At the DFT (PBEsol) level, InGa5N6 (Cm, monoclinic) shows a shortest N nearest-neighbour distance of 1.919 Å and a longest center-to-vertex distance in the N coordination polyhedron of 2.119 Å.

According to DFT (PBE), Zr7C3N4 (C2/m) has a shortest N nearest-neighbour distance of 2.306 Å and a longest center-to-vertex distance in the N coordination polyhedron of 2.350 Å.

At the DFT (PBE) level, LiMn2N2F2 (Cm) (remark: not the ground state) shows a shortest N nearest-neighbour distance of 1.783 Å and a longest center-to-vertex distance in the N coordination polyhedron of 2.110 Å.